Al4Ga2Zn (space group No. 166) was studied in r2SCAN meta-GGA, where its formation energy equals 0.07 eV per atom.

AgBiIn (space group No. 160) (on the lattice of AgInSb) was studied in r2SCAN meta-GGA, where its density of states within about 0.2 eV of the Fermi level equals 0.348 states/eV per atom and its mean Fermi velocity equals 11.12 10⁵ m/s.